Calculated properties

crystal; symmetry; case; theory; remark; result
Ca2HgCuP2; P-6m2; -; HSE; -; minimum optical phonon frequency ω_min at the Γ point (imaginary modes negative) -150.2 cm⁻¹
Zr3MoPt2; P4/mmm, tetragonal; -; GGA-PBEsol; -; minimum optical phonon frequency ω_min at the Γ point (imaginary modes negative) 52.84 cm⁻¹
Ta3Ag; Pm-3n, cubic; -; HSE12; -; minimum optical phonon frequency ω_min at the Γ point (imaginary modes negative) -233.8 cm⁻¹
Ca2AuN; R3m, rhombohedral; -; GGA-PBEsol; -; minimum optical phonon frequency ω_min at the Γ point (imaginary modes negative) 78.99 cm⁻¹
RbScC2O6; R-3, rhombohedral; -; r2SCAN+D3(BJ); -; "minimum optical phonon frequency ω_min at the Γ point (imaginary modes negative) 86.08 cm⁻¹; orientationally averaged electronic relative permittivity ε_r,∞ 2.802; isotropically averaged refractive index n(λ → ∞) 1.674; birefringence (n_e − n_o) -0.250"
AgLaZnIn2; I4mm, tetragonal; -; HSE; -; minimum optical phonon frequency ω_min at the Γ point (imaginary modes negative) 67.85 cm⁻¹
MgAu2F8; C2/m; -4.5% biaxial strain in the (001) plane, other dimensions held; rVV10; -; minimum optical phonon frequency ω_min at the Γ point (imaginary modes negative) -47.74 cm⁻¹
ZrIrCoAl; F-43m, cubic; -; PET-OMat-S (machine-learned potential); -; minimum optical phonon frequency ω_min at the Γ point (imaginary modes negative) 155.4 cm⁻¹
Zn4SbPN6; Cm; -; HSE; -; minimum optical phonon frequency ω_min at the Γ point (imaginary modes negative) 120.2 cm⁻¹
HfSn3O8; Pmmm, orthorhombic; -; PET-OMAD-S (machine-learned potential); -; minimum optical phonon frequency ω_min at the Γ point (imaginary modes negative) 49.15 cm⁻¹
Zn3TiRh4; P4/mmm, tetragonal; in the unit cell of Al3TiRh4; PET-OMAD-S (machine-learned potential); -; minimum optical phonon frequency ω_min at the Γ point (imaginary modes negative) 95.45 cm⁻¹
W4Cu; I4/mmm, tetragonal; -; EAM (force field); doubtful: it relaxed to a cell whose proportions differ from the given one's by over 8%; minimum optical phonon frequency ω_min at the Γ point (imaginary modes negative) 104.0 cm⁻¹
AlSe (aluminum monoselenide); -; 2D sheet, biaxial strain ε_∥ = -2%; r²SCAN; -; minimum optical phonon frequency ω_min at the Γ point (imaginary modes negative) 62.79 cm⁻¹
ReMo3S4Se2Te2; P3m1; -; rVV10; -; minimum optical phonon frequency ω_min at the Γ point (imaginary modes negative) 15.88 cm⁻¹
CdAlSbSe; R3m, rhombohedral; (0001) plane strained biaxially by -2%; GGA-PBEsol; -; minimum optical phonon frequency ω_min at the Γ point (imaginary modes negative) 40.07 cm⁻¹
Y2Pd4AlGa3; Amm2; -; GGA-PBEsol; -; minimum optical phonon frequency ω_min at the Γ point (imaginary modes negative) 54.53 cm⁻¹
SrCaRh4Sn4; Cmmm, orthorhombic; -; HSE; -; minimum optical phonon frequency ω_min at the Γ point (imaginary modes negative) 54.66 cm⁻¹
PtIn4; Im-3m, cubic; -; HSE; -; minimum optical phonon frequency ω_min at the Γ point (imaginary modes negative) -35.52 cm⁻¹
BeZnSn2As4; I-4, tetragonal; -; PET-OMat-S+D3(BJ) (machine-learned potential); -; "minimum optical phonon frequency ω_min at the Γ point (imaginary modes negative) 63.98 cm⁻¹; average κ_L at 300 K 15.45 W/(m K); lattice thermal conductivity perpendicular to the c axis at 300 K 16.12 W/(m K); lattice thermal conductivity in the c direction at 300 K 14.11 W/(m K); average κ_L at 300 K (isotopically pure) 16.13 W/(m K)"
Rh5Pt3; I-4m2, tetragonal; -; MACE-MPA-0 (machine-learned potential); -; minimum optical phonon frequency ω_min at the Γ point (imaginary modes negative) 100.1 cm⁻¹
YAlO2S; P4mm, tetragonal; in the unit cell of BiAlO2S; GGA-PBEsol; -; minimum optical phonon frequency ω_min at the Γ point (imaginary modes negative) 182.7 cm⁻¹
MgNb2Ni3; P4/mmm; on the lattice of MgNb2Ir3; PET-OMat-S (machine-learned potential); -; minimum optical phonon frequency ω_min at the Γ point (imaginary modes negative) 68.46 cm⁻¹
Sn4Ge7Si; P3m1, trigonal; (0001) plane strained biaxially by -2%; r²SCAN; -; minimum optical phonon frequency ω_min at the Γ point (imaginary modes negative) 27.32 cm⁻¹
SrZnSi; P63/mmc, hexagonal; -; HSE; -; minimum optical phonon frequency ω_min at the Γ point (imaginary modes negative) 89.73 cm⁻¹
In3AlSb4; Pm, monoclinic; -; GGA-PBEsol; -; minimum optical phonon frequency ω_min at the Γ point (imaginary modes negative) 29.16 cm⁻¹
Zr2AgCu; P4/mmm, tetragonal; -; HSE; -; minimum optical phonon frequency ω_min at the Γ point (imaginary modes negative) 97.48 cm⁻¹
KGeBi; R3m, rhombohedral; -; PET-OMat-S (machine-learned potential); -; minimum optical phonon frequency ω_min at the Γ point (imaginary modes negative) 72.56 cm⁻¹
VGaF6; R-3; on the lattice of NiGaF6; CHGNet 0.3.0 (machine-learned potential); -; minimum optical phonon frequency ω_min at the Γ point (imaginary modes negative) 115.9 cm⁻¹
Hg3Zn2Te5; Imm2, orthorhombic; -; r²SCAN; -; "minimum optical phonon frequency ω_min at the Γ point (imaginary modes negative) 19.38 cm⁻¹; average κ_L at 300 K 1.032 W/(m K); average κ_L at 300 K (isotopically pure) 1.036 W/(m K)"
Rh4InAl3; P4/mmm, tetragonal; -; PET-OMAD-S (machine-learned potential); -; minimum optical phonon frequency ω_min at the Γ point (imaginary modes negative) 122.9 cm⁻¹
Fe3GaAl2; P4/mmm, tetragonal; -; HSE; doubtful: it relaxed to a cell whose proportions differ from the given one's by over 8%; minimum optical phonon frequency ω_min at the Γ point (imaginary modes negative) 111.8 cm⁻¹
Fe2PdNi2; P4/mbm, tetragonal; -; EAM (force field); -; minimum optical phonon frequency ω_min at the Γ point (imaginary modes negative) 10.71 cm⁻¹